Calculated properties

NiAs-type MgSe, temperature: 300; DFT (r2SCAN); LTC in the direction of easiest heat flow at 300 K from the phonon Boltzmann equation at the r2SCAN level 6.12 W m-1 K-1; isotope-pure κph at T = 300 K, averaged over directions (BTE, r2SCAN) 5.06 W m-1 K-1; τ_4ph⁻¹/τ_tot⁻¹ for heat-carrying modes (r2SCAN-BTE, T = 300 K) 8.9 %; phonon MFP at 50% of cumulative κL at 300 K from the Boltzmann transport equation with r2SCAN 11.3 nm; κ_lat along the a axis at 300 K from the phonon Boltzmann equation in r2SCAN 4.29 W m-1 K-1; κL along b at 300 K (r2SCAN, phonon BTE) 4.29 W m-1 K-1
AgBe2AlTe4 (I-42m); r2SCAN+rVV10; LTC in the direction of easiest heat flow at 300 K from the phonon Boltzmann equation at the r2SCAN level 7.20 W m-1 K-1